Calculations on AlBaGeH (P3m1, #156) with r²SCAN yield an isochoric molar heat capacity at 50 K of 26.4 J/(mol K), an isochoric molar heat capacity at 100 K of 48.4 J/(mol K), an isochoric molar heat capacity at 200 K of 66.4 J/(mol K), an isochoric molar heat capacity at 298 K of 75.2 J/(mol K), an isochoric molar heat capacity at 600 K of 89.2 J/(mol K) and an isochoric molar heat capacity at 1000 K of 95.2 J/(mol K).
Calculations on AuCrS4 (P2/m) with r²SCAN yield a S_vib(50 K) of 13.8 J/(mol K), a S_vib(100 K) of 45.0 J/(mol K), a S_vib(200 K) of 109.2 J/(mol K), a S_vib(298 K) of 158.4 J/(mol K), a S_vib(600 K) of 256.2 J/(mol K) and a S_vib(1000 K) of 331.2 J/(mol K).
Calculations on Au3SrSi (P4/nmm, #129) with r²SCAN yield an E_hull of 0.0 meV per atom, a cohesive energy of 3.95 eV atom⁻¹, a DOS(E_F) of 0.42 per eV per atom, a bare linear specific-heat coefficient γ_b of 4.95 mJ/(mol K²), a mass density of 10.95 g cm⁻³ and a formation enthalpy with spin-orbit coupling of -0.615 eV atom⁻¹.
Calculations on K6O2IBr (P4/mmm) with r²SCAN+rVV10 yield a S_vib(50 K) of 82 J/(mol K), a S_vib(100 K) of 188 J/(mol K), a S_vib(200 K) of 332 J/(mol K), a S_vib(298 K) of 425 J/(mol K), a S_vib(600 K) of 596 J/(mol K) and a S_vib(1000 K) of 722 J/(mol K).